{"compound": "Hf3SnO8", "space_group": "P2, #3", "system": "temperature: 300, grain: 20", "method": "PBEsol", "maximum directional κ_lat at room temperature from the phonon BTE with PBEsol force constants [W m-1 K-1]": 10.85, "directionally averaged isotopically pure lattice thermal conductivity κ_lat at room temperature from the Boltzmann transport equation with the PBEsol functional [W m-1 K-1]": 9.24, "PBEsol-BTE ratio of four-phonon to total scattering for heat-transporting modes at room temperature [%]": 3.1, "PBEsol BTE phonon MFP at 50% thermal conductivity accumulation at room temperature [nm]": 45.7, "lattice thermal conductivity along the a axis at room temperature from the Boltzmann transport equation with the PBEsol functional [W m-1 K-1]": 10.82, "κph,b (300 K, PBEsol BTE) [W m-1 K-1]": 6.69}